Calculated properties

formula, space group, functional, remark, result
triclinic Cd6S5Te, P1, r2SCAN, -, unit cell volume (12 atoms) 323.1 Å³
Nb2Co5Ni, Cmmm, MACE-MPA-0 (machine-learned potential), -, unit cell volume (16 atoms) 198.6 Å³
tetragonal Hg (quicksilver), I4/mcm, r2SCAN, -, unit cell volume 348.8 Å³; number of atoms in the cell 12
tetragonal V2Sn, I4/mmm, r2SCAN, -, unit cell volume (Z = 2) 94.00 Å³; volume per atom 15.67 Å³
RuSi2, Fm-3m, PBEsol, -, unit cell volume 178.2 Å³; number of atoms in the cell 12
chalcopyrite silver thioaluminate, -, LDA, -, unit cell volume 322.2 Å³; number of formula units Z 4
tetragonal IrCu5, P4/mmm, BEEF-vdW, -, unit cell volume (6 atoms) 76.73 Å³
hexagonal Tl3Zr6N4, P-6m2, r2SCAN, -, unit cell volume (Z = 1) 216.3 Å³
tetragonal La5ZnSn2, I4/mcm, r2SCAN, -, unit cell volume (Z = 4) 1008 Å³
Ta3Nb7, C2/m, SevenNet-l3i5 (machine-learned potential), -, unit cell volume 366.2 Å³; number of formula units Z 2
hexagonal BaZn5, P6/mmm, PET-OMat-S (machine-learned potential), -, unit cell volume 131.8 Å³; number of atoms in the cell 6
hexagonal CmHBr2, P63/mmc, r²SCAN+rVV10, -, unit cell volume 185.2 Å³; number of atoms in the cell 8
monoclinic copper(II) niobate, -, r2SCAN, -, unit cell volume 411.1 Å³; number of atoms in the cell 36; volume per atom 11.42 Å³
trigonal Ga3AlN4, P3m1, revPBE, -, unit cell volume 95.71 Å³; number of atoms in the cell 8
Ca2Ru3O8, C2/m, HSEsol, doubtful: the cell isn't fully relaxed, unit cell volume 309.6 Å³; number of formula units Z 2
KTlTeCl6, P42/mmc, PET-OMat-S (machine-learned potential), -, unit cell volume 559.8 Å³; number of formula units Z 2